First-principles data

Q: What does HSE06 give for cubic Ga3AlSb4 in P-43m, #215?
A: The highest Γ-point phonon frequency without LO–TO splitting (HSE06) is 320 1/cm, the HSE06 integrated intensity of the strongest infrared band is 615 km/mol per formula unit, the total IR intensity per unit volume (HSE06) is 4.51 km/mol per Å³, the HSE06-calculated ratio of the strongest infrared line's strength to the summed strength of all lines is 59 % and the wavenumber of the most intense infrared band calculated with HSE06 is 219 1/cm.

Task: estimate the HSE06 result for triclinic CrTi2O5 in P-1, #2.
Answer: highest Γ-point phonon frequency without LO–TO splitting (HSE06) 788 1/cm, HSE06 differential Raman cross section per unit volume of the most intense peak above 50 cm⁻¹ 1839.6 10⁻⁹ per cm and steradian, HSE06 Raman efficiency summed over all non-longitudinal modes above 50 cm⁻¹ 6106.8 10⁻⁹ per cm and steradian, HSE06 area fraction of the strongest peak in the Raman spectrum 30 % and ω of the strongest Raman mode in HSE06 788 1/cm